DFT results

We ran HSE06+BSE on TeO2 in Fdd2 (sheared by +1.5% between the [100] and [010] axes) and found that its lowest direct exciton binding energy is 0.622 eV, its first bright exciton energy EX is 4.561 eV and its RI at 589 nm (incl. excitons) is 2.298. In the lab, unstrained TeO2 (phase not stated) shows a refractive index of 2.26 (at 633 nm, circularly polarised light).